DFT results

AgNi$_{4}$Zr (#216) by r²SCAN → reflectivity (450 nm) 51 %, reflectivity (550 nm) 59 %, reflectivity (633 nm) 67 %, reflectivity (650 nm) 68 %
CrAgO$_{3}$F (#12) by r²SCAN → elastic tensor component C$_{11}$ 17.3 GPa, elastic tensor component C$_{12}$ 13.2 GPa, elastic tensor component C$_{13}$ 11.8 GPa, elastic tensor component C$_{22}$ 26.5 GPa, elastic tensor component C$_{23}$ 12.6 GPa, elastic tensor component C$_{33}$ 34.8 GPa
In$_{3}$MgSr$_{2}$ (#8) by r²SCAN → Sr 4d partial density of states at the Fermi level per eV per Sr atom 0.36, In 5s partial density of states at the Fermi level per eV per In atom 0.027, In 5p partial density of states at the Fermi level per eV per In atom 0.39
KBr(001) (rock salt type) with a W(110) overlayer by r²SCAN+rVV10 with HSE06 band edges → E$_{c}$ − E$_{F}$ at the interface 1.96 eV